First-principles data

At the HSE level, AsP2 (C2/m) shows a calculated bandgap of 0.00 eV.

At the PBE0 level, PuCs2Cl6 (P-3m1) (+0.8% isotropic strain within the (11-20) plane) shows a calculated bandgap of 3.83 eV.